According to r²SCAN, MgNi2AuN (P4/mmm, no. 123) has a cell volume V of 60.05 Å³ and a number of formula units Z of 1.